Computed values

When orthorhombic lanthanum vanadite (Imma, orthorhombic) is calculated with r2SCAN, the Néel temperature TN is 238 K, the magnetic transition temperature (MFA) is 342 K, the magnon energy bandwidth is 166 meV, the largest spin-wave velocity is 21 km s⁻¹ and the lowest spin-wave speed c_min is 16 km s⁻¹. Measurements on LaVO3 (distorted perovskite, Pnma) find a Néel temperature of 137 K (V sublattice, neutron diffraction).
When a neutral cadmium vacancy in tetragonal CdZnO2 (I-42d, tetragonal) (relative to the pure elements, supercell of 32 atoms) is calculated with r2SCAN, the formation enthalpy is 4.94 eV.
When monoclinic Ta2NbTe6 (C2/m, monoclinic) is calculated with r²SCAN+rVV10, the ħω_p is 2.11 eV, the vF,rms is 3.39 ×10⁵ m/s, the interconnect figure of merit ρλ is 40.2 ×10⁻¹⁶ Ω m², the lowest Drude plasma frequency is 1.20 eV, the Drude plasma energy (maximum over directions) is 3.22 eV and the ρλ product along the best axis is 18.8 ×10⁻¹⁶ Ω m².
When a neutral mercury vacancy (site 1 of 2) in monoclinic CdHg2Zn2Te5 (Cm, monoclinic) (relative to the pure elements, supercell of 30 atoms) is calculated with PBEsol (remark: doubtful), the formation enthalpy is 1.41 eV.
We ran r2SCAN on monoclinic Sr3AuIn (C2/m, monoclinic) and found that its elastic stiffness constant C44 is 17.8 GPa, its elastic stiffness constant C55 is 11.7 GPa, its elastic stiffness constant C66 is 14.4 GPa, its elastic stiffness constant C15 is -3.0 GPa, its elastic stiffness constant C25 is 0.5 GPa and its elastic stiffness constant C35 is 0.8 GPa.
We ran r2SCAN on hexagonal Pt3TeO8 (P63mc, hexagonal) and found that its platinum 5d occupation number per atom is 7.6, its normalized first moment of the occupied Pt 5d projected density of states about the VBM is -4.84 eV, its tellurium 5s occupation number per atom is 1.6, its normalized first moment of the occupied Te 5s projected density of states about the VBM is -10.08 eV, its tellurium 5p occupation number per atom is 1.8 and its normalized first moment of the occupied Te 5p projected density of states about the VBM is -6.45 eV.
When triclinic Ba2As6O11 (P1, triclinic) is calculated with r2SCAN, the elastic stiffness constant C44 is 11.1 GPa, the elastic stiffness constant C55 is 19.4 GPa, the elastic stiffness constant C66 is 26.0 GPa, the elastic stiffness constant C14 is -1.1 GPa, the elastic stiffness constant C15 is -4.7 GPa and the elastic stiffness constant C16 is -0.2 GPa.
When rhombohedral Sc4Zn3Ge (R-3m, rhombohedral) is calculated with r2SCAN, the CIELAB lightness L* is 77, the a* value is 0.00, the CIELAB b* (+ yellow, − blue) is 2 and the colour coordinate C* (CIELAB) is 2.
We ran r2SCAN on triclinic Ni5Pd4Cu2 (P-1, triclinic) and found that its formation enthalpy is 0.03 eV atom⁻¹.
When conduction electrons in tetragonal AgMg2GaSe4 (I-42m, tetragonal) is calculated with r²SCAN + SOC, the maximum S²σ/τ at 300 K is 1.7 ×10¹⁰ W/(m K² s), the maximum S²σ/τ at 600 K is 4.6 ×10¹⁰ W/(m K² s) and the maximum S²σ/τ at 900 K is 8.2 ×10¹⁰ W/(m K² s).
We ran r²SCAN + SOC on orthorhombic Ti3V2Ga3 (Immm, orthorhombic) and found that its MCA constant is 0.066 MJ/m³ and its magnetocrystalline anisotropy (MCA) is 0.025 meV per magnetic atom.
When triclinic C15H9ClO2 (P-1, triclinic) is calculated with r²SCAN+rVV10, the C–H nearest-neighbor distance is 1.08 Å, the C–O nearest-neighbor distance is 1.21 Å, the NN C–C separation is 1.35 Å and the C–Cl nearest-neighbor distance is 1.74 Å.
When trigonal NiNpCl6 (P-31m, trigonal) is calculated with r²SCAN+U+rVV10, the absolute value of the nuclear quadrupole coupling constant of chlorine is 16.8 MHz and the highest NQR transition frequency for Cl is 9.11 MHz.
We ran r2SCAN on a sheet of TaS5 (P21/m) (2 layers) (remark: doubtful) and found that its work function Φ is 4.91 eV.
When silicon on the gallium site in tetragonal Ga4SnSb2Se (I-42m, tetragonal) (under the most favorable growth conditions for the defect) is calculated with r²SCAN+rVV10 with HSE06 band edges (remark: further charges may be stable), the defect formation energy E^f for a mid-gap Fermi level is 1.06 eV.
We ran vdW-DF3-opt1 on orthorhombic HfZrGe2 (Pmc21, orthorhombic) ((2+2) SL) and found that its DOS within ~0.4 eV of EF is 0.319 states/eV per atom.
When LiSrLa3FeO8 (Amm2) is calculated with r²SCAN+U, the E_above_hull is 0.0 meV atom⁻¹ and the ρ_calc is 6.29 g/cc.
We ran r2SCAN on hexagonal Y3Al (P63/mmc, hexagonal) and found that its average QTAIM atomic volume of Y is 22.6 Å³ and its average QTAIM atomic volume of Al is 40.2 Å³.
When LiGa(NH2)4 (P21) is calculated with r²SCAN and r²SCAN+rVV10 (remark: signs depend on the cell's orientation), the electronic contribution to the Pockels coefficient r22 is -0.30 pm/V, the electronic contribution to the Pockels coefficient r61 is -0.59 pm/V, the electronic contribution to the Pockels coefficient r52 is -0.07 pm/V, the electronic contribution to the Pockels coefficient r32 is -0.01 pm/V, the electronic contribution to the Pockels coefficient r43 is -0.01 pm/V and the electronic contribution to the Pockels coefficient r41 is -0.07 pm/V.
We ran r2SCAN on trigonal Sr5Nb4O15 (P-3m1, trigonal) and found that its E_above_hull is 15 meV atom⁻¹, its energy of cohesion is 6.42 eV atom⁻¹ and its ρ_calc is 5.45 g/cc. Experimentally, Sr5Nb4O15 (phase not stated) has a density of 5.49 g/cm³ (from XRD lattice parameters).
We ran r2SCAN on trigonal Sr2H3Br (P-3m1, trigonal) and found that its lowest q = 0 optical phonon frequency ν_opt (minus sign if imaginary) is 87.38 1/cm, its ε∞ (isotropic average) is 3.889 and its n∞ (orientational average) is 1.972.
We ran r²SCAN+U+rVV10 on triclinic CoSb2O3Br2 (P-1, triclinic) and found that its electron mass 5° off the [1−10] direction is 0.78 m0, its electron mass 21° off the [110] direction is 1.2 m0 and its effective electron mass at 6° to the ab-plane normal is 5.4 m0.
When trigonal La2Au6Sn (P-3m1, trigonal) is calculated with r2SCAN, the unscreened Drude plasma frequency ħω_p is 3.89 eV, the minimum unscreened plasma energy over polarizations is 3.17 eV, the first (lowest) plasmon energy is 10.92 eV, the −ε1/ε2 at 633 nm is 0.35, the solar absorptance αs (opaque) is 36 % and the T_lum (film thickness 10 nm) is 27 %.
When LiNiOF2 (P21/c) is calculated with r²SCAN+U, the atomic volume is 9.6 Å^3/atom.